DFT results

PBEsol+DMFT at 600 K with a fixed double counting run on NbTiAs (Pnma, No. 62) finished: share of the density of states projected onto magnetic ions at the poorer gap edge in dynamical mean-field theory (0 if there is no gap or a wide band sets it) = 0.00 %
hybrid DFT (HSE06) run on Y7SbI24 (R3, No. 146) finished: calculated energy gap including spin-orbit interaction = 3.10 eV
r2SCAN+U run on Ba3Fe3Ge2NbO14 (P321, No. 150) finished: V/N = 15.0 A^3/atom
r2SCAN+rVV10 run on Mn9Te8 (P1, No. 1) finished: electron effective mass m* = 1.20 m0
DFT (PBEsol) run on Zr2Hf3N4 (C2/m, No. 12), -1.2% (001) biaxial strain finished: V/N = 12.6 A^3/atom
r2SCAN+U run on MoGaSrO5 (C2/c, No. 15) finished: mean Bader basin volume V_Bader of Sr = 16.9 Å^3, mean Bader basin volume V_Bader of Ga = 9.0 Å^3, mean Bader basin volume V_Bader of Mo = 9.2 Å^3, mean Bader basin volume V_Bader of O = 14.6 Å^3
r2SCAN+rVV10 run on VS2Cl2 (C2/m, No. 12) finished: magnetization M = 0.00 Bohr magnetons per atom
DFT (r2SCAN) run on CuNi14Mg (Amm2, No. 38) finished: Ni-3d N(E_F) per eV per Ni atom = 1.04, Cu-3d N(E_F) per eV per Cu atom = 0.21
hybrid DFT (HSE06) run on InDySe2 (R-3m, No. 166) (remark: doubtful: the run may have ended in a false, metastable or unconverged electronic or spin state) finished: calculated band gap E_g = 0.00 eV
r2SCAN+rVV10 run on La2Zr2O7(110) (Fd-3m) with a CdZnTe2(100) (P-4m2) [zincblende (110)] overlayer finished: ideal work of separation (W_sep) = 0.44 J m-2, closest atomic contact across the interface = 1.93 Å, potential step due to the interface dipole = 1.19 eV
hybrid DFT (HSE06) run on TiZnSc2O6 (R-3, No. 148) finished: elastic modulus C13 = 78.92 GPa, elastic modulus C33 = 245.4 GPa, elastic modulus C44 = 67.11 GPa, Hill-averaged Poisson ratio = 0.298, isotropic aggregate V_P = 7.610 km/s, aggregate shear-wave velocity V_S = 4.079 km/s
DFT (r2SCAN) run on GaZn4Cu4 (I4/mmm, No. 139) finished: Re ε_r at 633 nm wavelength = -18, imaginary relative permittivity (2nk) at 633 nm = 17
DFT (r2SCAN) run on MgHf2Ti (P4/mmm) finished: Mg-site V_zz = -1.71 ×10²¹ V/m², EFG asymmetry parameter η at the Mg site = 0.00, abs(C_Q) for Mg = 8.24 MHz, highest pure quadrupole resonance frequency of magnesium = 2.47 MHz, Hf-site V_zz = -3.19 ×10²¹ V/m², EFG asymmetry parameter η at the Hf site = 0.00
DFT (r2SCAN) run on YSc3 (P63/mmc) finished: volume scaling exponent of the magnetic moment = 0.15, B = 51.7 GPa
r2SCAN+rVV10 run on La4PNTe2 (P2/m, No. 10) finished: electronic DOS at the Fermi energy = 0.42 per eV per atom
r2SCAN+rVV10 run on BiCuOS (bismuth copper oxysulfide) (P4/nmm, No. 129), metal: Al, role: anode finished: average discharge voltage to a 0.05 V cutoff vs. Al metal = 0.70 V, capacity for aluminum uptake on discharge to 0.05 V = 585 mAh/g, volume expansion on discharge to 0.05 V vs. Al metal = 70 %